Calculated properties

Q: What does r²SCAN+SOC give for Zn3HgSn8 [Pm-3m]?
A: The atomic volume is 25.9 Å³/atom.

Q: What does r²SCAN+rVV10 give for BiCuTe2 [#10]?
A: The Bi 6s PDOS per atom integrated over occupied states is 2.0, the VBM-referenced center of mass of the occupied Bi 6s partial DOS is -11.05 eV, the Bi 6p PDOS per atom integrated over occupied states is 2.6, the Cu 3d PDOS per atom integrated over occupied states is 9.8, the VBM-referenced center of mass of the occupied Cu 3d partial DOS is -2.42 eV and the Te 5s PDOS per atom integrated over occupied states is 1.8.

Q: What does LDA give for BaSrF2 [R-3m]?
A: The VRH shear modulus G is 17.88 GPa, the Young's modulus (Voigt–Reuss–Hill average) is 48.00 GPa, the elastic modulus C11 is 80.69 GPa, the elastic modulus C12 is 40.14 GPa, the elastic modulus C13 is 34.37 GPa and the elastic modulus C33 is 77.32 GPa.

Task: estimate the r²SCAN with the coupling to phonons result for Sc3Zr5N8 [R-3m].
Answer: electronic specific heat coefficient γ calculated with r2SCAN 16.34 mJ/(mol K²)

Task: estimate the r²SCAN result for YMgGa [#194].
Answer: average interband contribution to Im(ε) in the 800–2500 nm range 20

Task: estimate the HSE06 result for C10H9ClO3 [#2].
Answer: calculated bandgap energy 3.05 eV

Task: estimate the r²SCAN+U result for Sr3Ca5Mn8O24 [#123].
Answer: CBM effective mass 0.48 m_e

Q: What does PBEsol give for a thin (0001)-oriented layer of CrAl3 (about 9 Å thick, with gallium in place of the outermost aluminum)?
A: The ⟨d_NN⟩ is 2.641 Å, the thickness between the outermost atoms is 7.103 Å and the distance from a substituted site to the nearest host atom in the film is 2.717 Å.

Q: What does r²SCAN+D4 give for NiNb2O6 [#60]?
A: The magnetization M is 0.22 μ_B/atom.

Q: What does r²SCAN give for SrCaCu2Ge2 [#164]?
A: The Cu magnetic moment is 0.04 μB and the Ge magnetic moment is 0.05 μB.

Task: estimate the HSE06 result for Zr at the Al position (ZrAl) in amorphous Al28.57Mg14.29O57.14 (at.%) (arithmetic mean over sites) (remark: this method missed its lab check; a learned potential made the glass).
Answer: vertical transition level (0 → +1) relative to the valence band maximum 2.96 eV and E_C − E_t, vertical transition 0 → +1 2.22 eV

Q: What does r²SCAN give for Mg2MnTi3S8 [#166]?
A: The orbital-resolved DOS at E_F for Mn 3d (eV⁻¹ per Mn atom) is 0.019, the orbital-resolved DOS at E_F for Ti 3d (eV⁻¹ per Ti atom) is 1.26 and the orbital-resolved DOS at E_F for S 3p (eV⁻¹ per S atom) is 0.080.